First-principles data

Q: What does r2SCAN+rVV10 give for Gd2O2IBr in P4mm?
A: The NV (300 K) is 1.4e+20 cm⁻³, the energy offset ΔE to the next same-spin valence band is 0.49 eV and the absolute energy difference between the majority- and minority-spin VBMs is 0.09 eV.

Q: What does r2SCAN+U give for NiTiO3 (nickel(II) titanate) in P1?
A: The NV (300 K) is 2.2e+20 cm⁻³, the energy offset ΔE to the next same-spin valence band is 0.32 eV and the absolute energy difference between the majority- and minority-spin VBMs is 0.25 eV.